Ga<sub>4</sub>GeSb<sub>2</sub>Te in I-42m was studied in HSE06 with spin–orbit coupling, where its carrier concentration n = p in the undoped material at 600 K equals 1.1e+16 per cm³ and its carrier concentration n = p in the undoped material at 900 K equals 2.7e+17 per cm³.